Within r2SCAN, TiWCo2Si2 (I-42d) is found to have a total spin moment of 0.00 μB per formula unit. Within r2SCAN, Al7RhTi8N16 (P-1) (remark: the magnetic order is undecided) is found to have a magnetic moment of 0.00 μB per formula unit. Within r2SCAN+rVV10, Ca2GaH2 (I4/mmm) (remark: the magnetic order is undecided) is found to have a magnetic moment of 0.99 μB/formula unit. K2PdF4 (C2/m) was studied in r2SCAN, where its net magnetic moment equals 0.00 μB per formula unit. Within r2SCAN+U+rVV10, Fr2MnCl4 (I4/mmm) is found to have a total magnetic moment per formula unit of 0.00 μB. Within WC, LiFe2IO6 (R3) is found to have a magnetic moment of 0.00 μB per formula unit. YbAlB4 (Pbam) was studied in r2SCAN, where its magnetic moment equals 0.00 μB per formula unit. LiCaLaIr3 (R3m) was studied in PBEsol, where its total magnetic moment equals 0.00 μB per formula unit.